Computed values

Y3MnAlS7 [P6_3], P-for-S substitution (PS) (site 3 of 3), 1 of 14 replaced by HSE06 (remark: not the ground state) → net spin magnetisation per cell 9 μB, largest local magnetic moment (spin contribution) 4.360 μB
alpha-CuGaO2, Zr-for-Cu substitution (ZrCu), doped with 25% zirconium by PBEsol (remark: doubtful: the moment doesn't fit the electron count, so bands are partly filled on this k-mesh) → net spin magnetisation per cell 1.118 μB, largest local magnetic moment (spin contribution) 0.275 μB
Cd2OS [I-42d], P-for-S substitution (PS), doped with 25% phosphorus by PBE0 → net spin magnetisation per cell 1 μB, largest local magnetic moment (spin contribution) 0.299 μB
MgZn5O6 [Pm], Ag-for-Zn substitution (AgZn) (site 3 of 5), 1 of 10 replaced by HSE06 → net spin magnetisation per cell 1 μB, largest local magnetic moment (spin contribution) 0.311 μB